DFT results

r2SCAN meta-GGA gives orthorhombic HfKON (#29) a hull distance of 74 meV atom⁻¹, an E_coh of 5.80 eV atom⁻¹, a ρ of 5.49 g/cm³ and a DFT+SOC formation energy of -2.092 eV atom⁻¹.
r2SCAN+rVV10 gives orthorhombic Bi4Zn3Ba2 (#64) a free-carrier plasma frequency of 2.86 eV, a v_F,rms of 5.35 ×10⁵ m/s, a ρλ of 39.1 ×10⁻¹⁶ Ω m², an ω_p,min of 1.21 eV, a largest principal value of ω_p of 4.44 eV and a resistivity–mean free path product along the best axis of 19.3 ×10⁻¹⁶ Ω m².